DFT results

| Compound | Space group | Case | Functional | Remark | Result |
|---|---|---|---|---|---|
| monoclinic RbCrI3 | #15 | (001) surface, terminated by I over Cr, from the bulk band edges | r²SCAN+U+rVV10 | - | surface electron affinity χ 4.84 eV |
| orthorhombic GaSb4P2As3 | #44 | - | r²SCAN+rVV10 | doubtful: it includes the strain energy of another functional's geometry | heat of formation 0.24 eV atom⁻¹ |